Computed values

| Compound | Symmetry | Method | Volume-normalised absorption cross-section of a small spherical particle in water over 400–700 nm [μm²/μm³] | Volume-normalised absorption cross-section of a small spherical particle in water over 700–1350 nm [μm²/μm³] |
|---|---|---|---|---|
| La₃Ag₄Sn₂ | C2/m | DFT-r2SCAN | 22 | 5.3 |
| Sc₂Ir₂GaAl₃ | Cm | DFT-r2SCAN | 18 | 5.3 |
| MgPd₂Pt₅ | I4/mmm | DFT-r2SCAN | 12 | 2.7 |
| La₂Pt₄CuSb₃ | P4̄m2 | DFT-r2SCAN | 16 | 7.2 |
| TaZn₂ | Fd3̄m | DFT-r2SCAN | 16 | 5.0 |
| Nb₃In | Cmcm | DFT-r2SCAN | 11 | 3.7 |
| Ba₂Au₃Ga₆ | P6̄2m | DFT-r2SCAN | 18 | 4.9 |
| PdPt₂Sn₄ | R3̄m | DFT-r2SCAN | 14 | 5.1 |
| Zr₃Pd₂PtZn₃ | P6̄2m | DFT-r2SCAN | 15 | 5.9 |
| Mn₂Co₂IrPtGa₂ | P4̄m2 | DFT-r2SCAN | 10 | 7.6 |
| BaNiAs2 | Fmm2 | DFT-r2SCAN | 17 | 7.0 |
| TiIn₂ | P4/mmm | DFT-r2SCAN | 12 | 6.8 |
| YScZn | Pnma | DFT-r2SCAN | 17 | 5.3 |
| MgMoB₄ | Immm | DFT-r2SCAN | 19 | 6.0 |
| Sc₂ZrPd₃ | Cmmm | DFT-r2SCAN | 29 | 6.0 |
| Sr2Co2O5 | Ima2 | r²SCAN+U | 9.8 | 4.4 |
| NbVP | Pnma | DFT-r2SCAN | 12 | 4.6 |
| Mg₂NiPdGa₄ | Amm2 | DFT-r2SCAN | 15 | 4.2 |
| BaAg₂Bi₂ | I4/mmm | r²SCAN+rVV10 | 14 | 5.7 |
| AcIrSbO | P4/nmm | DFT-r2SCAN | 12 | 6.1 |
| Tm3Rh3Ga8 | Immm | DFT-r2SCAN | 13 | 5.7 |
| AgRh₅S₈ | F4̄3m | DFT-r2SCAN | 13 | 5.9 |
| Ag₅Ga₃ | Immm | DFT-r2SCAN | 12 | 2.7 |
| La₂RuGa | P2₁/m | DFT-r2SCAN | 14 | 4.8 |
| Ba3Al2SnSi | Imm2 | DFT-r2SCAN | 13 | 4.5 |
| Y₃NiAl₅ | P6̄2m | DFT-r2SCAN | 15 | 4.7 |
| MgIrPdIn | F4̄3m | DFT-r2SCAN | 25 | 5.7 |
| Na₃Li₄Sn₂ | P3̄m1 | DFT-r2SCAN | 18 | 8.6 |
| Sc₆GeTe₅ | C2/m | DFT-r2SCAN | 12 | 13 |
| YScAl₄ | F4̄3m | DFT-r2SCAN | 13 | 3.8 |
| WMo3Cr4 | Pmmm | DFT-r2SCAN | 8.0 | 3.2 |
| AgZn₃ | Imm2 | DFT-r2SCAN | 9.0 | 4.1 |